β-hafnium molybdate (C2/c, monoclinic) / r²SCANh / theoretical Eg 4.2 eV
orthorhombic yttrium tungstate / DD-r²SCANH with spin-orbit coupling / theoretical Eg 8.4 eV
CuGa₄Ni₂Y (R3̄m, rhombohedral) / DFT (r2SCAN) / theoretical Eg 0.0 eV
YbAsO4 (I41/amd), +3% uniaxial strain along [001] / hybrid DFT (HSE06) (remark: 4f levels left out) / theoretical Eg 5.8 eV
Ca2HgF6 (Immm) / hybrid DFT (HSE06) / theoretical Eg 5.1 eV
CaCs₂F₂H₂ (I4/mmm, tetragonal), at 4 GPa / r²SCAN+D3(BJ) / theoretical Eg 3.9 eV
N₉Sb (R3̄, rhombohedral), at 4 GPa / HSE06+D3(BJ) / theoretical Eg 3.3 eV
O₆Sr₂TiZr (Pm, monoclinic) / hybrid DFT (HSE06) / theoretical Eg 5.4 eV
O₁₂Pu₆V (P1̄, triclinic) / r²SCAN+U / theoretical Eg 0.0 eV
CoCuNiTi (P4mm, tetragonal) / mBEEF / theoretical Eg 0.0 eV
SrCa2CdS4 (Cmmm) / hybrid DFT (HSE06) / theoretical Eg 3.4 eV
AsCu₃Se₂Te₂ (C2, monoclinic), +3% uniaxial strain along [001], other dimensions held / DFT (LDA) / theoretical Eg 0.0 eV